| crystal | space group | functional | result |
|---|---|---|---|
| orthorhombic LiCa2Si3 | Pnnm | r2SCAN | mean Bader basin volume (Li) 3.8 Å³; mean Bader basin volume (Ca) 14.7 Å³; mean Bader basin volume (Si) 31.9 Å³ |
| orthorhombic CaY2Cu2AgIn3 | Amm2 | r2SCAN | mean Bader basin volume (Ca) 14.1 Å³; mean Bader basin volume (Y) 16.9 Å³; mean Bader basin volume (Cu) 23.6 Å³; mean Bader basin volume (Ag) 22.9 Å³; mean Bader basin volume (In) 26.8 Å³ |
| tetragonal Ba2PtSbN | P4/mmm | r²SCAN+rVV10 | mean Bader basin volume (Ba) 26.5 Å³; mean Bader basin volume (Pt) 27.3 Å³; mean Bader basin volume (Sb) 43.1 Å³; mean Bader basin volume (N) 13.4 Å³ |
| monoclinic Pb4O2SCl2 | C2/m | r²SCAN+rVV10 | mean Bader basin volume (Pb) 24.9 Å³; mean Bader basin volume (O) 14.0 Å³; mean Bader basin volume (S) 27.2 Å³; mean Bader basin volume (Cl) 30.4 Å³ |